First-principles data

Task: estimate the DFT (r2SCAN) result for pyrochlore lanthanum zirconate.
Answer: unit-cell volume (Z = 8) 1264 Å³ and volume per atom 14.36 Å³

Q: What does SCAN+rVV10 give for Al3B5N5P3 (P3m1)?
A: The unit-cell volume is 168.2 Å³, the number of formula units Z is 1 and the volume per atom is 10.51 Å³.

Task: estimate the r²SCAN+rVV10 result for Pb2AsI (R-3m).
Answer: unit-cell volume (hexagonal axes) 391.0 Å³ and number of atoms in the cell 12

Task: estimate the DFT (r2SCAN) result for trigonal NbTaS4 (P-3m1).
Answer: unit-cell volume 122.2 Å³ and number of atoms in the cell 6

Task: estimate the DFT (r2SCAN) result for tetragonal AlCoGe (I-4m2).
Answer: unit-cell volume (6 atoms) 86.09 Å³

Q: What does r²SCAN+rVV10 give for AgGe2Te3 (P-1)?
A: The unit-cell volume is 355.2 Å³ and the number of atoms in the cell is 12.

Q: What does SevenNet-l3i5 (machine-learned potential) give for hexagonal HfIn2CdO6 (P-6m2)?
A: The unit-cell volume (Z = 1) is 142.7 Å³.

Task: estimate the DFT-LDA result for rhombohedral Zr3CN (R-3).
Answer: unit-cell volume (hexagonal axes) 428.9 Å³, number of formula units Z 6 and volume per atom 14.30 Å³

Q: What does hybrid DFT (HSE06) give for monoclinic Zr2InCd2Na5O10 (C2)?
A: The unit-cell volume (Z = 2) is 506.8 Å³.

Task: estimate the hybrid DFT (HSE06) result for cubic Ag3Zn (Pm-3m).
Answer: unit-cell volume (4 atoms) 67.76 Å³

Q: What does PET-MAD-S 1.6 (machine-learned potential) give for orthorhombic Al2S2Se (Immm)?
A: The unit-cell volume (Z = 2) is 192.9 Å³.

Q: What does LAK give for tetragonal AgPt2Hf (I4/mmm)?
A: The unit-cell volume is 138.4 Å³ and the number of formula units Z is 2.

Task: estimate the MACE-MPA-0+D3(BJ) (machine-learned potential) result for monoclinic Zr2HfS6 (C2/m).
Answer: unit-cell volume 394.0 Å³ and number of formula units Z 2

Task: estimate the DFT (r2SCAN) result for trigonal Sn2In7 (P-31m).
Answer: unit-cell volume (9 atoms) 238.7 Å³

Q: What does DFT (r2SCAN) give for tetragonal GaZn2NaSe4 (I-42m)?
A: The unit-cell volume is 394.1 Å³ and the number of formula units Z is 2.

Q: What does r²SCAN+rVV10 give for rhombohedral Ca5Ba3Te8 (R-3m)?
A: The unit-cell volume (hexagonal axes) is 1731 Å³, the number of atoms in the cell is 48 and the volume per atom is 36.06 Å³.